First-principles data

With r2SCAN meta-GGA, we obtain for YFe2Ga2B in P4/mmm a plasma frequency of 2.14 eV, a square root of the mean-square Fermi velocity of 2.50 ×10⁵ m/s, a product of resistivity and mean free path of 30.5 ×10⁻¹⁶ Ω m², an ω<sub>p</sub>,min of 1.86 eV, a maximum plasma frequency of 2.26 eV and a ρλ product along the best axis of 27.4 ×10⁻¹⁶ Ω m².